First-principles data

| compound | symmetry | functional | remark | result |
|---|---|---|---|---|
| Cl₈Sr₂Zr | P1̄ | r2SCAN meta-GGA | - | unit cell volume 646.1 Å³; number of formula units Z 2; volume per atom 29.37 Å³ |
| LuAl2Ga2N5 | R3m | SevenNet-l3i5 (machine-learned potential) | - | unit cell volume (hexagonal axes, Z = 3) 369.1 Å³; volume per atom 12.30 Å³ |
| C₂FeSc | Amm2 | HSE06 hybrid DFT | doubtful | volume of the unit cell (8 atoms) 85.11 Å³ |
| Mo₂PtSe₂Te₄ | P6̄m2 | rev-vdW-DF2 | - | conventional cell volume (9 atoms) 225.7 Å³ |
| Cu₂LaNaSb₂ | P3̄m1 | DFT (PBEsol) | - | volume of the conventional unit cell (Z = 1) 138.9 Å³ |
| As₃Ga₂In₄Sb₃ | P4̄m2 | DFT (PBEsol) | - | volume of the unit cell 352.6 Å³; number of formula units Z 1; volume per atom 29.39 Å³ |
| NiPd₂Sc₃ | P4/mmm | r2SCAN meta-GGA | - | volume of the conventional unit cell 102.7 Å³; number of formula units Z 1 |
| Na6Mn5Te8 | Cm | r2SCAN meta-GGA | - | cell volume V 1140 Å³; number of atoms in the cell 38; volume per atom 30.01 Å³ |